Ru2Ge [P63/mmc]
functional: DFT-PBEsol
unit cell volume: 82.40 Å³
number of formula units Z: 2